First-principles data

* PtPdSi (space group F-43m): GGA-PBE volume of the unit cell 189.2 Å³, number of atoms in the cell 12
* CsBrF2 (space group P63/mmc): HSE unit-cell volume 258.8 Å³, number of atoms in the cell 8
* TaZrCGe (space group P-6m2): optB88-vdW cell volume V 123.5 Å³, number of atoms in the cell 8, volume per atom 15.44 Å³
* ordered Pb2HgSe2Te0.5S0.5 (space group Cm): r²SCAN volume of the unit cell 821.0 Å³, number of atoms in the cell 24
* Y2TaNbO8 (space group P2): GGA-PBEsol volume of the conventional unit cell 143.9 Å³, number of formula units Z 1
* RbPN2 (space group Fd-3m): rVV10 volume of the unit cell 430.5 Å³, number of atoms in the cell 32
* MgGa2SiN4 (space group I-42m): r²SCAN unit cell volume (16 atoms) 175.2 Å³
* Mg2IrO4 (space group P2/m): GGA-PBEsol (remark: doubtful) volume of the conventional unit cell 73.64 Å³, number of formula units Z 1
* LiAl3B8 (space group P6/mmm): r²SCAN conventional cell volume (12 atoms) 102.7 Å³
* MnSeO5 (space group C2/c): PET-OMat-S (machine-learned potential) volume of the conventional unit cell 364.2 Å³, number of formula units Z 4
* Fr3RbAu4 (space group Pmmm): GGA-PBEsol unit-cell volume 289.9 Å³, number of formula units Z 1
* Ba2Zr3S8 (space group C2/m): r²SCAN unit cell volume (26 atoms) 721.8 Å³, volume per atom 27.76 Å³
* ordered Na2Se0.25S0.75 (space group Pm-3m): r²SCAN volume of the unit cell 282.4 Å³, number of atoms in the cell 12
* PtCoGeSi (space group Pmn21): MACE-MPA-0 (machine-learned potential) volume of the conventional unit cell (Z = 2) 113.4 Å³, volume per atom 14.18 Å³
* Sc2TiNi3Si3 (space group Amm2): GGA-PBE conventional cell volume (Z = 2) 256.9 Å³
* SbSeCl (space group P63mc): SCAN+rVV10 cell volume V (6 atoms) 167.9 Å³, volume per atom 27.99 Å³
* ZrCrN (space group P4/nmm): GGA-PBEsol unit cell volume 71.39 Å³, number of formula units Z 2
* Y2Co2O7 (space group Fd-3m): r²SCAN unit cell volume (88 atoms) 946.0 Å³
* cotunnite (PbCl2) (space group Pnma): r²SCAN unit cell volume 319.3 Å³, number of atoms in the cell 12, volume per atom 26.61 Å³
* WMo2 (space group Fmmm): r²SCAN cell volume 189.6 Å³, number of formula units Z 4
* WGe2 (space group I4/mmm): r²SCAN unit cell volume 90.34 Å³, number of atoms in the cell 6
* Ir7Pd2 (space group P-31m): GGA-PBEsol volume of the unit cell 127.2 Å³, number of atoms in the cell 9
* LaNi2Au3Sb4 (space group Pm): r2SCAN+rVV10 conventional cell volume 437.2 Å³, number of atoms in the cell 20
* HgMoNi2 (space group P4/mmm): DFT-LDA cell volume (Z = 1) 52.70 Å³, volume per atom 13.18 Å³
* Sr2CeYCu2RuO10 (space group I4mm): r2SCAN+U cell volume V 420.6 Å³, number of atoms in the cell 34, volume per atom 12.37 Å³
* AgCN (space group R3m): HSE06+D3 unit cell volume (hexagonal axes, 9 atoms) 181.1 Å³
* Na2W4O13 (space group P-1): HSEsol volume of the unit cell (Z = 2) 505.8 Å³
* CsNaBe2P2 (space group P-3m1): BEEF-vdW unit cell volume 124.9 Å³, number of formula units Z 1, volume per atom 20.81 Å³
* BaRbFe4As4 (space group Cmmm): SevenNet-l3i5 (machine-learned potential) unit-cell volume (20 atoms) 405.9 Å³
* BaCuTeF (space group P4/nmm): HSE06+D3 unit-cell volume 174.9 Å³, number of formula units Z 2
* VMn2Ga (space group Fm-3m): GGA-PBEsol (remark: doubtful) conventional cell volume (Z = 4) 188.7 Å³
* Ba2ZrTiO6 (space group Fm-3m): SevenNet-l3i5+D3(BJ) (machine-learned potential) unit cell volume 557.8 Å³, number of atoms in the cell 40, volume per atom 13.94 Å³